1. InSc<sub>2</sub>N<sub>3</sub> [Immm]: DFT-PBEsol unit cell volume (12 atoms) 140.0 Å³, volume per atom 11.67 Å³
2. CdCsSb [P6<sub>3</sub>mc]: DFT-r2SCAN unit cell volume 271.4 Å³, number of formula units Z 2
3. TiHf<sub>2</sub>CN<sub>2</sub> [I4/mmm]: MACE-MPA-0 (machine-learned potential) unit cell volume (Z = 2) 134.9 Å³
4. Mg<sub>19</sub>SbCN<sub>9</sub>S<sub>2</sub> [P6<sub>3</sub>/mmc]: DFT-r2SCAN unit cell volume (64 atoms) 908.8 Å³, volume per atom 14.20 Å³
5. AlCuF<sub>4</sub> [Cmmm]: DFT-PBEsol unit cell volume 145.3 Å³, number of atoms in the cell 12
6. BiRhO4 [I41md]: DFT-r2SCAN unit cell volume (24 atoms) 295.4 Å³, volume per atom 12.31 Å³
7. Ga<sub>2</sub>PAs [P-4m2]: PET-OMAD-S (machine-learned potential) unit cell volume (8 atoms) 170.9 Å³
8. GaLuO [P2<sub>1</sub>/c]: DFT-r2SCAN unit cell volume (Z = 24) 1151 Å³
9. Nb2Mn [I4/mmm]: DFT-r2SCAN unit cell volume 93.53 Å³, number of atoms in the cell 6
10. Zr<sub>3</sub>SiO<sub>8</sub> [R-3m]: revPBE unit cell volume (hexagonal axes, 36 atoms) 384.0 Å³, volume per atom 10.67 Å³
11. MnCuLa<sub>2</sub>AsO<sub>2</sub>Te [P4/nmm]: DFT-r2SCAN unit cell volume 317.8 Å³, number of atoms in the cell 16
12. TiSc<sub>2</sub>O<sub>5</sub> [Pnma]: DFT-r2SCAN unit cell volume (32 atoms) 370.6 Å³